| Formula | Space group | System | Theory | Remark | Result |
|---|---|---|---|---|---|
| V<sub>7</sub>O<sub>8</sub> | No. 8 | - | r2SCAN+U | the magnetic order is undecided | net magnetic moment μ 0.0 μB per atom |
| CoAu2CuSn2 | Immm | -1.5% uniaxial strain along [100] | DFT (PBEsol) | not the ground state | min. optical phonon freq. at Γ (imag. as negative) 50.18 cm^-1 |
| AsTeBr | No. 186 | - | PET-OMat-S+D3(BJ) (machine-learned potential) | - | C<sub>44</sub> 12.40 GPa; Voigt-Reuss-Hill Poisson ratio ν<sub>VRH</sub> 0.230 |
| Sr<sub>2</sub>Ca<sub>2</sub>In<sub>2</sub>N | No. 141 | - | r2SCAN meta-GGA | - | principal EFG component V<sub>zz</sub> at the Sr site -6.69 ×10²¹ V/m²; strontium electric field gradient (EFG) asymmetry parameter 0.03; Sr quadrupolar coupling magnitude 49.3 MHz; highest ν<sub>NQR</sub>(Sr) 8.22 MHz; principal EFG component V<sub>zz</sub> at the Ca site -8.51 ×10²¹ V/m²; calcium electric field gradient (EFG) asymmetry parameter 0.04 |
| KAg<sub>2</sub>VCl<sub>6</sub> | No. 146 | - | HSE06 hybrid DFT | - | calculated smallest direct band-gap energy E<sub>g</sub>,dir 2.37 eV |
| Pd2AuTe4 | C2/m | - | r2SCAN+rVV10 | - | single-crystal elastic constant C46 -2.8 GPa |
| Sn(OH)Br | No. 12 | - | r2SCAN+rVV10 | - | principal EFG component V<sub>zz</sub> at the H site 4.08 ×10²¹ V/m²; hydrogen electric field gradient (EFG) asymmetry parameter 0.02; H quadrupolar coupling magnitude 0.282 MHz; highest ν<sub>NQR</sub>(H) 0.213 MHz; principal EFG component V<sub>zz</sub> at the Br site -12.5 ×10²¹ V/m²; bromine electric field gradient (EFG) asymmetry parameter 0.62 |
| O as an interstitial at the interface of TiN(001) on Si(001) | - | 1.35×10¹⁴ per cm² | r2SCAN meta-GGA | an idealized interface; this method failed its lab check | n-type Schottky barrier height 0.53 eV; valence-band Schottky barrier 0.25 eV |
| Sr<sub>2</sub>AuIn<sub>6</sub> | No. 147 | neutral v<sub>In</sub>, relative to the pure elements, supercell of 27 atoms | WC | doubtful: it includes the strain energy of another functional's geometry | formation energy 1.0 eV |
| α-quartz SiO<sub>2</sub> | No. 154 | Al<sub>Si</sub>-K<sub>i</sub> pair | r2SCAN meta-GGA | the host may rearrange around Al_Si–K_i(-2); some electrons of Al_Si–K_i(-2) may be the host's own | ε(-2/0) − E<sub>v</sub> 6.34 eV |
| Sc<sub>7</sub>Ni<sub>2</sub>Te<sub>2</sub> | No. 44 | - | r2SCAN meta-GGA | - | saturation magnetic polarisation J<sub>s</sub> 0.034 T; spin polarization at the Fermi level 9 % |
| P in place of Si at the interface of NiSi2(001) on Si(001) | - | 1.69×10¹⁴ per cm² | r2SCAN meta-GGA | an idealized interface; this method failed its lab check | energy at the Si site in bulk NiSi<sub>2</sub> relative to the main interface site 0.66 eV |
| Zr<sub>2</sub>V<sub>3</sub>Ru | No. 166 | - | r2SCAN meta-GGA | - | CIE L* 83; CIELAB red-green coordinate a* 3; b* coordinate in CIELAB colour space 3; CIELAB chroma 4 |
| AgGaS<sub>2</sub> | No. 33 | v<sub>Ga</sub>, defect formation energy minimized over growth conditions | r2SCAN with HSE06 band edges | further charges may be stable | defect formation energy at the valence band maximum (q = +3) 1.43 eV; defect formation energy at the valence band maximum (q = +2) 1.29 eV; defect formation energy at the valence band maximum (q = +1) 1.56 eV; defect formation energy at the valence band maximum (q = 0) 2.75 eV; defect formation energy at the valence band maximum (q = -1) 3.29 eV; defect formation energy at the valence band maximum (q = -2) 4.68 eV |
| Al4SiC4 | P63mc | self-trapped electron | r2SCAN meta-GGA | no self-trapped carrier was found | energy gain upon self-trapping 0.00 eV |
| Cs<sub>2</sub>KSn<sub>2</sub>Cl<sub>7</sub> | No. 139 | - | r2SCAN+rVV10 | - | average electron effective mass 0.37 m_e |
| Fe<sub>5</sub>Si | No. 164 | - | r2SCAN meta-GGA | - | net magnetic moment μ 2.1 μB per atom |
| Ba<sub>2</sub>LaSbO<sub>6</sub> | No. 225 | at the lattice parameters of Ba<sub>2</sub>HoSbO<sub>6</sub> | HSE06 hybrid DFT | - | calculated band-gap energy 6.0 eV |
| HgSbP | No. 156 | - | rVV10 | - | DOS near E<sub>F</sub> (about ±0.4 eV) 0.215 states/eV per atom; largest normal-mode wavenumber at the simulation cell's Brillouin-zone center 316.7 cm^-1 |
| LaTaNbPt<sub>2</sub> | No. 119 | - | r2SCAN meta-GGA | - | formation energy -0.5 eV per atom |
| GaS<sub>2</sub> | No. 160 | - | r2SCAN meta-GGA | - | spin polarization of the current (negative for minority spin) -95 %; ħω_p (minimum over directions) 0.20 eV; maximum directional plasma frequency ω<sub>p</sub>,max 3.17 eV; bulk resistivity times mean free path, ρ<sub>0λ</sub> 42.1 10⁻¹⁶ Ω m²; product of bulk resistivity and mean free path along the most favourable axis 28.2 10⁻¹⁶ Ω m² |
| Ba2LaNbO6 | C2/m | - | r2SCAN meta-GGA | - | occupation n_4d per Nb atom 2.5; niobium 4d band centre (filled states only, valence band top at zero) -2.99 eV; occupation n_2p per O atom 5.0; oxygen 2p band centre (filled states only, valence band top at zero) -1.46 eV |
| B4As3P | P-43m | - | PET-OMat-S (machine-learned potential) | - | Voigt–Reuss–Hill shear modulus 126.2 GPa; VRH Young's modulus 288.0 GPa; largest normal-mode wavenumber at the simulation cell's Brillouin-zone center 742.4 cm^-1; ΔE<sub>mix</sub> vs. F-43m BP and F-43m BAs 12.98 meV per atom; Voigt-Reuss-Hill Poisson ratio ν<sub>VRH</sub> 0.141; Vickers hardness H<sub>V</sub> from an empirical formula 19.06 GPa |
| RbBiO<sub>2</sub> | No. 57 | - | DD-RSH-CAM with spin-orbit coupling | - | calculated band-gap energy 4.9 eV |